Calculated properties

- MgCoP₄O₁₂ [#15], absolute temperature 300 K: r2SCAN+U isochoric volumetric heat capacity 2.20 MJ/(m³ K)
- ZrP2 [Pnma]: r²SCAN C11 229 GPa, C12 66.2 GPa, C13 74.8 GPa, C22 245 GPa, C23 75.1 GPa, C33 283 GPa